First-principles data

When CuMn$_{3}$O$_{4}$ (C2/m, No. 12) is calculated with r2SCAN+U, the mass density is 4.84 g cm⁻³ and the energy above the lowest-energy combination of other phases is 102 meV atom⁻¹.
We ran r2SCAN on As1 Cs1 O6 W1 (Ima2, #46) and found that its energy separation between the two highest valence bands is 0.15 eV.
We ran r2SCAN on CaFeRuGe2 (I-4m2) and found that its electric field gradient (EFG) V$_{zz}$ at calcium nuclei is -1.79 ×10²¹ V/m², its EFG asymmetry parameter η at the Ca site is 0.00, its magnitude of the Ca quadrupole coupling constant is 1.77 MHz, its maximum calcium nuclear quadrupole resonance (NQR) frequency is 0.379 MHz, its electric field gradient (EFG) V$_{zz}$ at iron nuclei is -1.12 ×10²¹ V/m² and its EFG asymmetry parameter η at the Fe site is 0.00.
When Ba$_{5}$OSe$_{4}$ (I4, No. 79) is calculated with r2SCAN+rVV10 and r2SCAN (remark: signs depend on the cell's orientation), the piezoelectric constant d14 is -4.1 pC/N, the piezoelectric constant d15 is 8.6 pC/N, the piezoelectric constant d31 is -1.2 pC/N and the piezoelectric constant d33 is 5.1 pC/N.
When holes in Lu3AlO6 (R-3) is calculated with r2SCAN + SOC (remark: The holes are so heavy that they may hop rather than move in bands, which the calculation assumes), the absolute Seebeck coefficient S(T = 300 K) at doping level N = 1e+18 cm⁻³ is 742 uV/K, the absolute Seebeck coefficient S(T = 300 K) at doping level N = 1e+19 cm⁻³ is 543 uV/K, the absolute Seebeck coefficient S(T = 300 K) at doping level N = 1e+20 cm⁻³ is 346 uV/K and the absolute Seebeck coefficient S(T = 300 K) at doping level N = 1e+21 cm⁻³ is 153 uV/K.
We ran r2SCAN+rVV10 on amorphous SiYON (26 at.% Si, 10.1 at.% Y, 57.5 at.% O and 6.4 at.% N) (remark: a learned potential made the glass; this method failed its lab check; its conductivities tend to be low) and found that its Allen-Feldman thermal conductivity at 600 K is 0.964 W/m·K.
We ran r2SCAN+rVV10 on Ba$_{2}$CaP$_{2}$ (P2$_{1}$/c, No. 14) and found that its hole mass 2° off [101] is 3.0 m0, its m$_{h}$* along b is 3.5 m0 and its hole mass 9° off [10$\bar{1}$] is 3.6 m0.
We ran HSE06 on SrMgSb (I4/mmm, No. 139) (P = 8 GPa) and found that its calculated band gap is 0.0 eV.
We ran optB88-vdW on fluorite-type PtSn$_{2}$ (+0.75% (111) biaxial strain) and found that its near-Fermi-level density of states (DOS, window half-width ≈ 0.2 eV) is 0.380 states/eV per atom, its ⟨v$_{F}$⟩ is 8.772 10⁵ m/s, its ΔE vs. the undeformed cell is 0.928 meV atom⁻¹ and its mean in-plane normal stress in the tension-positive convention is 0.819 GPa.
When Ba2Ag3Se2S2 (I4/mmm) is calculated with r2SCAN+rVV10, the shortest Ag–S distance is 2.40 Å, the shortest Ag–Se distance is 2.78 Å and the shortest Ba–S distance is 3.17 Å.
When electron carriers in weberite-type Ag$_{2}$Te$_{2}$O$_{7}$ is calculated with HSE06 + SOC, the maximum power factor per unit relaxation time (PF/τ) at 300 K is 3.1 ×10¹⁰ W/(m K² s), the maximum power factor per unit relaxation time (PF/τ) at 600 K is 8.7 ×10¹⁰ W/(m K² s) and the maximum power factor per unit relaxation time (PF/τ) at 900 K is 15 ×10¹⁰ W/(m K² s).
We ran PBEsol on Sr$_{2}$CaGa$_{2}$As$_{4}$ (C2/m, No. 12) (cell parameters taken from Sr$_{2}$CaIn$_{2}$As$_{4}$) and found that its near-Fermi-level density of states (DOS, window half-width ≈ 0.2 eV) is 0.119 states/eV per atom.